[r²SCAN+rVV10] MnPd3Te8 (space group C2/m): sliding energy barrier = 11.35 meV/Å², interlayer slip barrier (harder-to-shear interface if there are two) = 11.35 meV/Å²
[rev-vdW-DF2] Pm4C2O (space group #166): sliding energy barrier = 2.10 meV/Å², interlayer slip barrier (harder-to-shear interface if there are two) = 2.10 meV/Å²
[r²SCAN+rVV10] InSb2Te4 (space group #166): sliding energy barrier = 2.42 meV/Å², interlayer slip barrier (harder-to-shear interface if there are two) = 2.42 meV/Å²
[r²SCAN+rVV10] USbSe4 (space group #12): sliding energy barrier = 1.45 meV/Å², interlayer slip barrier (harder-to-shear interface if there are two) = 1.45 meV/Å²
[r²SCAN+D4] BiSbS3 (space group #62): sliding energy barrier = 7.21 meV/Å²
[r²SCAN+D4] Y3Bi2I2 (space group #166): sliding energy barrier = 0.93 meV/Å², interlayer slip barrier (harder-to-shear interface if there are two) = 0.93 meV/Å²